Calculations on InGaAl₄Sb₂As₄ in Cm, No. 8 with GAM yield an energy of mixing from InGaAl4Sb6 and InGaAl4As6 in the Cm structure of 17.64 meV/atom.